Computed values

DFT (r2SCAN) gives LiScPu2S4 (P2/m) an E_hull of 45 meV atom⁻¹, a cohesion energy of 5.05 eV atom⁻¹, a N(E_F) of 0.29 per eV per atom, an unenhanced Sommerfeld coefficient γ of 5.44 mJ/(mol K²), a crystal density of 6.85 g/cc and a ΔE_f with SOC of -2.031 eV atom⁻¹.